Calculated properties

* GaMg2AgS4 (I-42m, no. 121), free holes: r²SCAN + SOC Seebeck coefficient at 600 K (doping 1e+18 per cm³) 800 μV/K, Seebeck coefficient at 600 K (doping 1e+19 per cm³) 602 μV/K, Seebeck coefficient at 600 K (doping 1e+20 per cm³) 404 μV/K, Seebeck coefficient at 600 K (doping 1e+21 per cm³) 209 μV/K
* Ag2HfP2O8 (P-3, no. 147), free holes: HSE06 + SOC (remark: The holes are so heavy that they may hop rather than move in bands, which the calculation assumes) Seebeck coefficient at 600 K (doping 1e+18 per cm³) 835 μV/K, Seebeck coefficient at 600 K (doping 1e+19 per cm³) 637 μV/K, Seebeck coefficient at 600 K (doping 1e+20 per cm³) 438 μV/K, Seebeck coefficient at 600 K (doping 1e+21 per cm³) 239 μV/K
* wurtzite InN (P6_3mc, no. 186), free holes: r²SCAN + SOC (remark: The undoped crystal's own electrons and holes change the coefficient by 10 μV/K or more up to 10¹⁹ per cm³ at 300 K, up to 10²⁰ at 600 K and up to 10²⁰ at 900 K, and the second set's often at heavier doping and lower temperature too. Those values, of which some even have their sign reversed, hang on the gap, and on giving electrons and holes the same relaxation time. r2SCAN usually makes a gap too narrow. HSE06 gives these bands a gap of 0.68 eV) Seebeck coefficient at 600 K (doping 1e+18 per cm³) -85 μV/K, Seebeck coefficient at 600 K (doping 1e+19 per cm³) 0 μV/K, Seebeck coefficient at 600 K (doping 1e+20 per cm³) 277 μV/K, Seebeck coefficient at 600 K (doping 1e+21 per cm³) 140 μV/K
* MgCdSe2 (P-4m2), electrons: HSE06 + SOC Seebeck coefficient at 600 K (doping 1e+18 per cm³) -358 μV/K, Seebeck coefficient at 600 K (doping 1e+19 per cm³) -174 μV/K, Seebeck coefficient at 600 K (doping 1e+20 per cm³) -53 μV/K
* ScPSe2S2 (P-1), holes: r²SCAN + SOC Seebeck coefficient at 600 K (doping 1e+18 per cm³) 740 μV/K, Seebeck coefficient at 600 K (doping 1e+19 per cm³) 542 μV/K, Seebeck coefficient at 600 K (doping 1e+20 per cm³) 344 μV/K, Seebeck coefficient at 600 K (doping 1e+21 per cm³) 160 μV/K
* Na3SmBr6 (R-3), electrons: r²SCAN + SOC (remark: The electrons are so heavy that they may hop rather than move in bands, which the calculation assumes) Seebeck coefficient at 600 K (doping 1e+18 per cm³) -787 μV/K, Seebeck coefficient at 600 K (doping 1e+19 per cm³) -589 μV/K, Seebeck coefficient at 600 K (doping 1e+20 per cm³) -390 μV/K, Seebeck coefficient at 600 K (doping 1e+21 per cm³) -189 μV/K
* V2Ca3O8 (R-3m, no. 166), free holes: HSE06 + SOC Seebeck coefficient at 600 K (doping 1e+18 per cm³) 756 μV/K, Seebeck coefficient at 600 K (doping 1e+19 per cm³) 557 μV/K, Seebeck coefficient at 600 K (doping 1e+20 per cm³) 361 μV/K, Seebeck coefficient at 600 K (doping 1e+21 per cm³) 184 μV/K
* C11H9CuIN3O (P-1, no. 2), conduction electrons: HSE06 + SOC Seebeck coefficient at 600 K (doping 1e+18 per cm³) -700 μV/K, Seebeck coefficient at 600 K (doping 1e+19 per cm³) -501 μV/K, Seebeck coefficient at 600 K (doping 1e+20 per cm³) -303 μV/K, Seebeck coefficient at 600 K (doping 1e+21 per cm³) -103 μV/K
* NaCl-type YAs, conduction electrons: r²SCAN + SOC (remark: The undoped crystal's own electrons and holes change the coefficient by 10 μV/K or more up to 10²⁰ per cm³ at 300 K, up to 10²⁰ at 600 K and up to 10²¹ at 900 K, and the second set's often at heavier doping and lower temperature too. Those values hang on the overlap, and on giving electrons and holes the same relaxation time. r2SCAN can close a real gap. HSE06 gives these bands no gap) Seebeck coefficient at 600 K (doping 1e+18 per cm³) -18 μV/K, Seebeck coefficient at 600 K (doping 1e+19 per cm³) -18 μV/K, Seebeck coefficient at 600 K (doping 1e+20 per cm³) -21 μV/K, Seebeck coefficient at 600 K (doping 1e+21 per cm³) -30 μV/K
* ordered Cd0.8Zn0.2O (R3m, no. 160), conduction electrons: r²SCAN + SOC (remark: The undoped crystal's own electrons and holes change the coefficient by 10 μV/K or more up to 10¹⁸ per cm³ at 300 K, up to 10¹⁹ at 600 K and up to 10¹⁹ at 900 K, and the second set's often at heavier doping and lower temperature too. Those values hang on the gap, and on giving electrons and holes the same relaxation time. r2SCAN usually makes a gap too narrow) Seebeck coefficient at 600 K (doping 1e+18 per cm³) -122 μV/K, Seebeck coefficient at 600 K (doping 1e+19 per cm³) -110 μV/K, Seebeck coefficient at 600 K (doping 1e+20 per cm³) -51 μV/K
* β-Cu4BaS3, free holes: HSE06 + SOC Seebeck coefficient at 600 K (doping 1e+18 per cm³) 539 μV/K, Seebeck coefficient at 600 K (doping 1e+19 per cm³) 342 μV/K, Seebeck coefficient at 600 K (doping 1e+20 per cm³) 160 μV/K, Seebeck coefficient at 600 K (doping 1e+21 per cm³) 53 μV/K
* ZrGeTe4 (Cmc2_1, no. 36), conduction electrons: r²SCAN + SOC (remark: The undoped crystal's own electrons and holes change the coefficient by 10 μV/K or more up to 10¹⁹ per cm³ at 600 K and up to 10¹⁹ at 900 K, and the second set's often at heavier doping and lower temperature too. Those values hang on the gap, and on giving electrons and holes the same relaxation time. r2SCAN usually makes a gap too narrow. HSE06 gives these bands a gap of 0.62 eV) Seebeck coefficient at 600 K (doping 1e+18 per cm³) -242 μV/K, Seebeck coefficient at 600 K (doping 1e+19 per cm³) -366 μV/K, Seebeck coefficient at 600 K (doping 1e+20 per cm³) -197 μV/K, Seebeck coefficient at 600 K (doping 1e+21 per cm³) -62 μV/K
* UK2GeO6 (P4_2/m, no. 84), conduction electrons: HSE06 + SOC (remark: The electrons are so heavy that they may hop rather than move in bands, which the calculation assumes) Seebeck coefficient at 600 K (doping 1e+18 per cm³) -820 μV/K, Seebeck coefficient at 600 K (doping 1e+19 per cm³) -622 μV/K, Seebeck coefficient at 600 K (doping 1e+20 per cm³) -423 μV/K, Seebeck coefficient at 600 K (doping 1e+21 per cm³) -222 μV/K
* ScBr3 (R-3, no. 148), free holes: HSE06 + SOC Seebeck coefficient at 600 K (doping 1e+18 per cm³) 679 μV/K, Seebeck coefficient at 600 K (doping 1e+19 per cm³) 481 μV/K, Seebeck coefficient at 600 K (doping 1e+20 per cm³) 288 μV/K, Seebeck coefficient at 600 K (doping 1e+21 per cm³) 117 μV/K
* BaAu2P4 (Fddd), holes: HSE06 + SOC Seebeck coefficient at 600 K (doping 1e+18 per cm³) 583 μV/K, Seebeck coefficient at 600 K (doping 1e+19 per cm³) 390 μV/K, Seebeck coefficient at 600 K (doping 1e+20 per cm³) 194 μV/K, Seebeck coefficient at 600 K (doping 1e+21 per cm³) 42 μV/K
* CdAg2SiTe3S (Cm, no. 8), free holes: HSE06 + SOC Seebeck coefficient at 600 K (doping 1e+18 per cm³) 598 μV/K, Seebeck coefficient at 600 K (doping 1e+19 per cm³) 401 μV/K, Seebeck coefficient at 600 K (doping 1e+20 per cm³) 220 μV/K, Seebeck coefficient at 600 K (doping 1e+21 per cm³) 88 μV/K
* CaCuN (P42/mmc), electrons: r²SCAN + SOC (remark: The undoped crystal's own electrons and holes change the coefficient by 10 μV/K or more up to 10¹⁹ per cm³ at 600 K and up to 10²⁰ at 900 K, and the second set's often at heavier doping and lower temperature too. Those values hang on the gap, and on giving electrons and holes the same relaxation time. r2SCAN usually makes a gap too narrow. HSE06 gives these bands a gap of 1.36 eV) Seebeck coefficient at 600 K (doping 1e+18 per cm³) -331 μV/K, Seebeck coefficient at 600 K (doping 1e+19 per cm³) -381 μV/K, Seebeck coefficient at 600 K (doping 1e+20 per cm³) -214 μV/K, Seebeck coefficient at 600 K (doping 1e+21 per cm³) -56 μV/K
* Ge5Si11 (P1), electrons: HSE06 + SOC Seebeck coefficient at 600 K (doping 1e+18 per cm³) -586 μV/K, Seebeck coefficient at 600 K (doping 1e+19 per cm³) -388 μV/K, Seebeck coefficient at 600 K (doping 1e+20 per cm³) -199 μV/K, Seebeck coefficient at 600 K (doping 1e+21 per cm³) -67 μV/K
* Al2GaInO6 (C2/c, no. 15), conduction electrons: HSE06 + SOC Seebeck coefficient at 600 K (doping 1e+18 per cm³) -453 μV/K, Seebeck coefficient at 600 K (doping 1e+19 per cm³) -260 μV/K, Seebeck coefficient at 600 K (doping 1e+20 per cm³) -97 μV/K
* cubic V2HfO7 (Pa-3, no. 205), conduction electrons: HSE06 + SOC Seebeck coefficient at 600 K (doping 1e+18 per cm³) -672 μV/K, Seebeck coefficient at 600 K (doping 1e+19 per cm³) -474 μV/K, Seebeck coefficient at 600 K (doping 1e+20 per cm³) -279 μV/K, Seebeck coefficient at 600 K (doping 1e+21 per cm³) -109 μV/K
* nevskite (BiSe) (P-3m1), holes: r²SCAN + SOC (remark: The undoped crystal's own electrons and holes change the coefficient by 10 μV/K or more up to 10²⁰ per cm³ at 300 K, up to 10²⁰ at 600 K and up to 10²¹ at 900 K, and the second set's often at heavier doping and lower temperature too. Those values, of which some even have their sign reversed, hang on the overlap, and on giving electrons and holes the same relaxation time. r2SCAN can close a real gap. HSE06 gives these bands no gap) Seebeck coefficient at 600 K (doping 1e+18 per cm³) -39 μV/K, Seebeck coefficient at 600 K (doping 1e+19 per cm³) -36 μV/K, Seebeck coefficient at 600 K (doping 1e+21 per cm³) 17 μV/K
* Bi2Pt3Se2 (I2_13, no. 199), free holes: r²SCAN + SOC (remark: The undoped crystal's own electrons and holes change the coefficient by 10 μV/K or more up to 10²¹ per cm³ at 300 K, up to 10²¹ at 600 K and up to 10²¹ at 900 K, and the second set's often at heavier doping and lower temperature too. Those values, of which some even have their sign reversed, hang on the overlap, and on giving electrons and holes the same relaxation time. r2SCAN can close a real gap. HSE06 gives these bands no gap) Seebeck coefficient at 600 K (doping 1e+18 per cm³) -11 μV/K, Seebeck coefficient at 600 K (doping 1e+19 per cm³) -11 μV/K, Seebeck coefficient at 600 K (doping 1e+20 per cm³) -11 μV/K, Seebeck coefficient at 600 K (doping 1e+21 per cm³) -14 μV/K
* In2ZnAg2S5 (Cm, no. 8), conduction electrons: r²SCAN + SOC (remark: The undoped crystal's own electrons and holes change the coefficient by 10 μV/K or more up to 10¹⁸ per cm³ at 900 K, and the second set's often at heavier doping and lower temperature too. Those values hang on the gap, and on giving electrons and holes the same relaxation time. r2SCAN usually makes a gap too narrow. HSE06 gives these bands a gap of 1.25 eV) Seebeck coefficient at 600 K (doping 1e+18 per cm³) -344 μV/K, Seebeck coefficient at 600 K (doping 1e+19 per cm³) -165 μV/K, Seebeck coefficient at 600 K (doping 1e+20 per cm³) -55 μV/K
* AlBaSiH (P3m1, no. 156), conduction electrons: HSE06 + SOC Seebeck coefficient at 600 K (doping 1e+18 per cm³) -620 μV/K, Seebeck coefficient at 600 K (doping 1e+19 per cm³) -422 μV/K, Seebeck coefficient at 600 K (doping 1e+20 per cm³) -227 μV/K, Seebeck coefficient at 600 K (doping 1e+21 per cm³) -68 μV/K